First-principles data

Br5Cs3Ni (C2/m) was studied in r²SCAN+U+rVV10, where its E_form equals -1.58 eV atom⁻¹.
Within r2SCAN meta-GGA, Gd2HfO8U (R-3m) is found to have an E_form of -3.64 eV atom⁻¹.
BiBr6CuFr2 (Fm-3m) was studied in r²SCAN+rVV10, where its E_form equals -1.25 eV atom⁻¹.
Within DFT-LDA, HgSSe3Zn3 (Cm) (remark: doubtful: it includes the strain energy of another functional's geometry) is found to have an E_form of -0.50 eV atom⁻¹.
RbNaCdTeSe (Ama2) was studied in DFT-LDA (remark: doubtful: it includes the strain energy of another functional's geometry), where its E_form equals -0.85 eV atom⁻¹.
Within r2SCAN meta-GGA, Y2PtAl6Si4 (R-3m) is found to have an E_form of -0.58 eV atom⁻¹.
Within RPA@r²SCAN, O3SiSn (R3m) (remark: doubtful: it includes the strain energy of another functional's geometry) is found to have an E_form of -1.92 eV atom⁻¹.
Within r2SCAN meta-GGA, BaGeO6Re (P312) is found to have an E_form of -2.16 eV atom⁻¹.
Within TM, Hf2InC (hafnium indium carbide) (R-3m) is found to have an E_form of -0.80 eV atom⁻¹.
Within PBEsol+D3, AgAsSr2 (Fm-3m) is found to have an E_form of -0.83 eV atom⁻¹.
Within HSE06 hybrid DFT, Al2Ga3N2P3 (R3m) (remark: doubtful: it includes the strain energy of another functional's geometry) is found to have an E_form of -0.40 eV atom⁻¹.
Within r²SCAN+rVV10, C14H8Cl2F4Hg2O2 (Cc) is found to have an E_form of -0.41 eV atom⁻¹.
CCr2NTi2 (Imma) was studied in MACE-MPA-0 (machine-learned potential), where its E_form equals -0.88 eV atom⁻¹.
Cu2PdTi2 (Immm) was studied in r2SCAN meta-GGA, where its E_form equals -0.25 eV atom⁻¹.
Within r2SCAN meta-GGA, Al2BeCuLiS5 (P21) is found to have an E_form of -1.20 eV atom⁻¹.
zeta-C3Ta4 was studied in r2SCAN meta-GGA, where its E_form equals -0.71 eV atom⁻¹.
Within r2SCAN meta-GGA, C3Hf2Ta2 (R-3m) is found to have an E_form of -0.92 eV atom⁻¹.
AlRhSr (P213) was studied in r2SCAN meta-GGA, where its E_form equals -0.56 eV atom⁻¹.
Within r²SCAN+rVV10, Hg2Se4Sn (I-42m) is found to have an E_form of -0.31 eV atom⁻¹.
Within r²SCAN+rVV10, YSiI (P-3m1) is found to have an E_form of -1.17 eV atom⁻¹.
CaMg2NAs (P4/mmm) was studied in GGA-PBEsol, where its E_form equals -0.91 eV atom⁻¹.
Within r²SCAN+rVV10, CeCs2P2S7 (C2) is found to have an E_form of -1.24 eV atom⁻¹.
HfGeO4 (hafnium germanate) (Cmmm) was studied in HSE06 hybrid DFT, where its E_form equals -2.66 eV atom⁻¹.
Within mBEEF, GaInScZn (Pmmm) is found to have an E_form of -0.45 eV atom⁻¹.
Within SevenNet-0 (machine-learned potential), CdO2S2Sr2Zn (Cm) is found to have an E_form of -1.75 eV atom⁻¹.
AlGa5N2Sb4 (P3m1) was studied in rVV10 (remark: doubtful: it includes the strain energy of another functional's geometry), where its E_form equals 0.17 eV atom⁻¹.
Hf2N2Se (Immm) was studied in r2SCAN meta-GGA, where its E_form equals -1.86 eV atom⁻¹.
Within GGA-PBEsol, Ni2RhTi3 (P4/mmm) is found to have an E_form of -0.49 eV atom⁻¹.
C4Hf3U (R-3m) was studied in r2SCAN meta-GGA, where its E_form equals -0.87 eV atom⁻¹.
CsH5KP (Cm) was studied in GGA-PBEsol, where its E_form equals -0.10 eV atom⁻¹.
La3Cd2Sn4 (C2/m) was studied in PET-OMAD-S (machine-learned potential), where its E_form equals -0.59 eV atom⁻¹.
AlFeH6 (R-3) was studied in r2SCAN meta-GGA, where its E_form equals 0.17 eV atom⁻¹.